Simulation summary

Task: estimate the r²SCAN+rVV10 result for Ca$_{3}$BaTe$_{4}$ (No. 194) (absolute temperature 300 K).
Answer: 50% thermal conductivity accumulation frequency at 100 nm grain size 59 cm-1 and 90% thermal conductivity accumulation frequency at 100 nm grain size 96 cm-1